Crystal, Symmetry, Functional, Remark, Maximum zone-center phonon frequency (no LO-TO splitting) [cm⁻¹], lab value
Hf2AlO, P63/mmc, DFT-HSE06, without LO-TO splitting, 461, -
GaAl4BAs6, No. 156, PET-MAD-S 1.6 (machine-learned potential), without LO-TO splitting, 627, -
VO2, No. 62, r²SCAN+U, without LO-TO splitting, 928, "VO2 (low-temperature phase, P21/c): highest zone-centre phonon 710 cm⁻¹ (infrared-active, E perpendicular to a_m, infrared spectroscopy)"
ScInW2N6, No. 6, DFT-r2SCAN, without LO-TO splitting, 977, -